- non-crystalline Al2HfO5, Hf-site Cd (Cd_Hf): hybrid DFT (HSE06) (remark: this method missed its lab check; a learned potential made the glass; only 2 of 6 sites gave a value) σ of the vertical level E − EV over sites, q = -1 → 0 0.02 eV
- non-crystalline HfSiO4, Hf-site Ti (Ti_Hf): hybrid DFT (HSE06) (remark: this method missed its lab check; a learned potential made the glass; only 3 of 6 sites gave a value; often inside a band) σ of the vertical level E − EV over sites, q = -1 → -2 0.12 eV
- non-crystalline Si3N4, Si-site Eu (Eu_Si): hybrid DFT (HSE06) (remark: this method missed its lab check in oxides; a learned potential made the glass) σ of the vertical level E − EV over sites, q = 0 → -1 0.40 eV, σ of the vertical level E − EV over sites, q = -1 → -2 0.61 eV, σ of the vertical level E − EV over sites, q = -2 → -1 0.66 eV